YAlBN3 (P3m1); MACE-MPA-0 (machine-learned potential); cell volume V: 68.20 Å³; number of atoms in the cell: 6
GaLiCs2F6 (P-3m1); r2SCAN; cell volume V (Z = 1): 169.7 Å³
rhombohedral TiF3 (R-3c); BLYP; cell volume V (hexagonal axes): 376.3 Å³; number of atoms in the cell: 24
Sn6Sb2AsTe3 (C2/m); r2SCAN+rVV10; cell volume V: 691.9 Å³; number of formula units Z: 2
PtAgKF6 (P312); LDA (remark: doubtful: it relaxed to a cell whose proportions differ from the given one's by over 8%); cell volume V (Z = 1): 142.0 Å³; volume per atom: 15.78 Å³
InBiBa2S5 (Cmc21); rev-vdW-DF2; cell volume V: 977.4 Å³; number of atoms in the cell: 36; volume per atom: 27.15 Å³
CdZnMg2Te4 (Pm); SevenNet-l3i5 (machine-learned potential); cell volume V: 270.3 Å³; number of atoms in the cell: 8; volume per atom: 33.78 Å³
FrLiZnPo2 (I-4m2); r2SCAN+rVV10; cell volume V (10 atoms): 337.0 Å³